Within r²SCAN with HSE06 band edges, the O_{Cl} defect in ErBi2O4Cl [P4/mmm] is found to have a number of singly occupied orbitals in the +1 charge state of 0.00, a number of singly occupied orbitals in the 0 charge state of 1 and a number of singly occupied orbitals in the -1 charge state of 0.00.
Within r²SCAN with HSE06 band edges, Pt on Al's site in wurtzite AlN [P63mc] is found to have a number of singly occupied orbitals in the +3 charge state of 0.00, a number of singly occupied orbitals in the +2 charge state of 1, a number of singly occupied orbitals in the +1 charge state of 2, a number of singly occupied orbitals in the 0 charge state of 3, a number of singly occupied orbitals in the -1 charge state of 2 and a number of singly occupied orbitals in the -2 charge state of 1.
Within r²SCAN+rVV10 with HSE06 band edges, interstitial Th in ThNI [P4/nmm] is found to have a number of singly occupied orbitals in the +4 charge state of 0.00, a number of singly occupied orbitals in the +3 charge state of 1, a number of singly occupied orbitals in the +2 charge state of 2, a number of singly occupied orbitals in the +1 charge state of 1, a number of singly occupied orbitals in the 0 charge state of 0.00 and a number of singly occupied orbitals in the -1 charge state of 1.
Within r²SCAN with HSE06 band edges, the W_{Ta} defect in Li5TaO5 [C2/m] is found to have a number of singly occupied orbitals in the +1 charge state of 0.00, a number of singly occupied orbitals in the 0 charge state of 1 and a number of singly occupied orbitals in the -1 charge state of 2.
Within r²SCAN+rVV10 with HSE06 band edges, the Li_{i} defect in rhombohedral SbI3 [R-3] (remark: further charges may be stable) is found to have a number of singly occupied orbitals in the +1 charge state of 0.00 and a number of singly occupied orbitals in the 0 charge state of 1.
The Ni_{Hf} defect in KAgHfTe2Se [P21/m] was studied in r²SCAN+rVV10 with HSE06 band edges (remark: further charges may be stable), where its number of singly occupied orbitals in the -1 charge state equals 3 and its number of singly occupied orbitals in the -2 charge state equals 2.
H vacancy in K2(OH)Br [P21/m] was studied in r²SCAN with HSE06 band edges (remark: further charges may be stable), where its number of singly occupied orbitals in the 0 charge state equals 1 and its number of singly occupied orbitals in the -1 charge state equals 0.00.
The V_{Sr} defect in rocksalt SrS [Fm-3m] was studied in r²SCAN+rVV10 with HSE06 band edges, where its number of singly occupied orbitals in the +2 charge state equals 0.00, its number of singly occupied orbitals in the -1 charge state equals 1 and its number of singly occupied orbitals in the -2 charge state equals 0.00.
Within r²SCAN with HSE06 band edges, the V_{O} defect in CaZr(SO4)3 [R3c] (Wyckoff site 18b, x = 0.03, y = 0.21, z = 0.56) (remark: further charges may be stable) is found to have a number of singly occupied orbitals in the +2 charge state of 0.00, a number of singly occupied orbitals in the +1 charge state of 1 and a number of singly occupied orbitals in the 0 charge state of 0.00.
The Li_{i} defect in ZrF4 [P21/c] was studied in r²SCAN with HSE06 band edges (remark: further charges may be stable), where its number of singly occupied orbitals in the +1 charge state equals 0.00 and its number of singly occupied orbitals in the 0 charge state equals 1.
The Nb_{W} defect in triclinic WO3 [P-1] (crystallographic site 2i, (x, y, z) = (0.25, 0.52, 0.22)) was studied in r²SCAN with HSE06 band edges, where its number of singly occupied orbitals in the +2 charge state equals 1, its number of singly occupied orbitals in the +1 charge state equals 0.00 and its number of singly occupied orbitals in the -1 charge state equals 0.00.
The Al_{Ge} defect in Hf3GeO8 [I-42m] was studied in r²SCAN with HSE06 band edges, where its number of singly occupied orbitals in the +3 charge state equals 0.00, its number of singly occupied orbitals in the +2 charge state equals 1, its number of singly occupied orbitals in the +1 charge state equals 0.00, its number of singly occupied orbitals in the 0 charge state equals 1 and its number of singly occupied orbitals in the -1 charge state equals 0.00.
N on O's site in Bi2WO6 [Pca21] (site 4a at 0.23 0.27 0.85) was studied in r²SCAN with HSE06 band edges (remark: further charges may be stable), where its number of singly occupied orbitals in the +3 charge state equals 0.00, its number of singly occupied orbitals in the +2 charge state equals 1 and its number of singly occupied orbitals in the -1 charge state equals 0.00.
Within r²SCAN+rVV10 with HSE06 band edges, the V_{In} defect in Ag2InGaSe4 [I-4] (remark: further charges may be stable) is found to have a number of singly occupied orbitals in the +2 charge state of 1, a number of singly occupied orbitals in the 0 charge state of 1, a number of singly occupied orbitals in the -1 charge state of 0.00, a number of singly occupied orbitals in the -2 charge state of 1 and a number of singly occupied orbitals in the -3 charge state of 0.00.
Within r²SCAN+rVV10 with HSE06 band edges, the V_{Sb} defect in CdGa4Sb4Se [R3m] (3a site at (0, 0, 0.95)) (remark: further charges may be stable) is found to have a number of singly occupied orbitals in the 0 charge state of 1, a number of singly occupied orbitals in the -1 charge state of 0.00 and a number of singly occupied orbitals in the -2 charge state of 1.
N on Se's site in YScO2Se [P21/m] was studied in r²SCAN with HSE06 band edges (remark: further charges may be stable), where its number of singly occupied orbitals in the +2 charge state equals 1, its number of singly occupied orbitals in the +1 charge state equals 0.00 and its number of singly occupied orbitals in the -1 charge state equals 0.00.
The O_{i} defect in Hg2(AsO4)F [C2/c] was studied in r²SCAN with HSE06 band edges, where its number of singly occupied orbitals in the +2 charge state equals 0.00, its number of singly occupied orbitals in the +1 charge state equals 1, its number of singly occupied orbitals in the 0 charge state equals 0.00, its number of singly occupied orbitals in the -1 charge state equals 1 and its number of singly occupied orbitals in the -2 charge state equals 0.00.
The W_{Ga} defect in β-Ga2O3 [C2/m] (crystallographic site 4i, (x, y, z) = (0.34, 0, 0.19)) was studied in r²SCAN with HSE06 band edges, where its number of singly occupied orbitals in the +3 charge state equals 0.00, its number of singly occupied orbitals in the +2 charge state equals 1, its number of singly occupied orbitals in the +1 charge state equals 2 and its number of singly occupied orbitals in the 0 charge state equals 3.
Within r²SCAN with HSE06 band edges, the La_{Ta} defect in LaTa3O9 [C2/m] (crystallographic site 4i, (x, y, z) = (0.25, 0, 0.73)) is found to have a number of singly occupied orbitals in the +1 charge state of 1, a number of singly occupied orbitals in the 0 charge state of 0.00 and a number of singly occupied orbitals in the -2 charge state of 0.00.
Within r²SCAN with HSE06 band edges, interstitial O in Y3AlO6 [Cmc21] is found to have a number of singly occupied orbitals in the +2 charge state of 0.00, a number of singly occupied orbitals in the +1 charge state of 1, a number of singly occupied orbitals in the 0 charge state of 0.00 and a number of singly occupied orbitals in the -2 charge state of 0.00.
The C_{N} defect in CaMg3SiN4 [I41/a] (Wyckoff site 16f, x = 0.05, y = 0.43, z = 0.7) was studied in r²SCAN with HSE06 band edges, where its number of singly occupied orbitals in the +1 charge state equals 2, its number of singly occupied orbitals in the 0 charge state equals 1 and its number of singly occupied orbitals in the -1 charge state equals 0.00.
Within r²SCAN+rVV10 with HSE06 band edges, the Sn_{Bi} defect in BiCuO2 [P21/m] is found to have a number of singly occupied orbitals in the +1 charge state of 0.00, a number of singly occupied orbitals in the 0 charge state of 1 and a number of singly occupied orbitals in the -1 charge state of 0.00.
Within r²SCAN with HSE06 band edges, the Cl_{O} defect in TiGe2O6 [C2/c] (Wyckoff site 8f, x = 0.13, y = 0.48, z = 0.94) (remark: further charges may be stable) is found to have a number of singly occupied orbitals in the +1 charge state of 0.00, a number of singly occupied orbitals in the 0 charge state of 1 and a number of singly occupied orbitals in the -1 charge state of 0.00.
Within r²SCAN+rVV10 with HSE06 band edges, the V_{Ag} defect in AgGaP2Se6 [P-31c] (remark: further charges may be stable) is found to have a number of singly occupied orbitals in the 0 charge state of 1 and a number of singly occupied orbitals in the -1 charge state of 0.00.
The Sc_{i} defect in YScSe3 [C2/m] was studied in r²SCAN+rVV10 with HSE06 band edges (remark: further charges may be stable), where its number of singly occupied orbitals in the +3 charge state equals 0.00 and its number of singly occupied orbitals in the +2 charge state equals 1.
The Ti_{i} defect in HfTiO4 [P2/c] was studied in r²SCAN with HSE06 band edges (remark: further charges may be stable), where its number of singly occupied orbitals in the +4 charge state equals 0.00, its number of singly occupied orbitals in the +3 charge state equals 1, its number of singly occupied orbitals in the +2 charge state equals 2, its number of singly occupied orbitals in the +1 charge state equals 1 and its number of singly occupied orbitals in the 0 charge state equals 0.00.
Within r²SCAN with HSE06 band edges, the V_{Zr} defect in cubic perovskite BaZrO3 is found to have a number of singly occupied orbitals in the +2 charge state of 0.00, a number of singly occupied orbitals in the +1 charge state of 1, a number of singly occupied orbitals in the 0 charge state of 0.00 and a number of singly occupied orbitals in the -4 charge state of 0.00.
Within r²SCAN with HSE06 band edges, the Ti_{i} defect in TiO2-II (remark: further charges may be stable) is found to have a number of singly occupied orbitals in the +4 charge state of 0.00, a number of singly occupied orbitals in the +3 charge state of 1, a number of singly occupied orbitals in the +2 charge state of 0.00 and a number of singly occupied orbitals in the +1 charge state of 1.
Within r²SCAN with HSE06 band edges, the Mn_{Mg} defect in Mg2HgZnS4 [I-42m] is found to have a number of singly occupied orbitals in the +2 charge state of 3, a number of singly occupied orbitals in the +1 charge state of 4 and a number of singly occupied orbitals in the 0 charge state of 5.
Within r²SCAN+rVV10 with HSE06 band edges, the Br_{Se} defect in beta-GaSe is found to have a number of singly occupied orbitals in the +1 charge state of 0.00, a number of singly occupied orbitals in the 0 charge state of 1 and a number of singly occupied orbitals in the -1 charge state of 0.00.
The V_{B} defect in BaAl(BO3)F2 [P-62c] was studied in r²SCAN with HSE06 band edges, where its number of singly occupied orbitals in the +2 charge state equals 1, its number of singly occupied orbitals in the +1 charge state equals 0.00, its number of singly occupied orbitals in the -1 charge state equals 0.00, its number of singly occupied orbitals in the -2 charge state equals 1 and its number of singly occupied orbitals in the -3 charge state equals 0.00.
Within r²SCAN with HSE06 band edges, the N_{O} defect in SrTiO3 [Imma] (8g site at (0.25, 0.51, 0.25)) (remark: further charges may be stable; By its imaginary polar vibration the perfect crystal would distort at 0 K, and these numbers are for the undistorted form) is found to have a number of singly occupied orbitals in the +3 charge state of 2, a number of singly occupied orbitals in the +2 charge state of 1 and a number of singly occupied orbitals in the -1 charge state of 0.00.